Simulation summary

compound, symmetry, theory, wavelength (dip in reflectance) [nm], reflectance (dip in reflectance) [%]
Li2ZrGeTe4, No. 10, r2SCAN+rVV10, 520, 31
Ba2GaSn2, Amm2, r2SCAN, 520, 38
Sr2Pd4GaSb3, No. 115, r2SCAN, 430, 23
CaMg3Bi3, No. 148, r2SCAN+rVV10, 740, 18
BaCaSi2, Pmc21, r2SCAN, 520, 34
YFe2Co2, No. 139, r2SCAN, 440, 51
Hf2MoIr, No. 123, r2SCAN, 480, 45
Sr2Ni4GeP3, No. 115, r2SCAN, 410, 25
La6RuIr2Pd, R3, r2SCAN, 560, 48
Au4Ga2Sn, No. 166, r2SCAN, 520, 74
MgZrCuAg, No. 216, r2SCAN, 650, 46
Ni4Zn5Ga, No. 12, r2SCAN, 420, 40
BaZn2AlSn, I4mm, r2SCAN, 720, 46
Zn2Ga5, No. 15, r2SCAN, 600, 81
SrMg8Rh4, No. 139, r2SCAN, 430, 46
MgNiPtGa, No. 119, r2SCAN, 490, 49
La5Sb2NSe, P4/mmm, r2SCAN+rVV10, 690, 22
SrNiSb, No. 194, r2SCAN+rVV10, 400, 19
Sc2BiTe, R3m, r2SCAN+rVV10, 470, 36
Sr5CaAg6, Immm, r2SCAN, 660, 37
ZrTi3Se8, No. 166, r2SCAN+rVV10, 490, 23
BaIn6Sn2, No. 123, r2SCAN, 460, 72
Ca2As, No. 139, r2SCAN+rVV10, 590, 24
BaAgSe2, No. 123, r2SCAN+rVV10, 470, 11